Simulation summary

At the HSE06+D3 level, arsenic monoselenide (space group P2_1/c, no. 14) shows a magnetic moment of 0.00 μB per formula unit.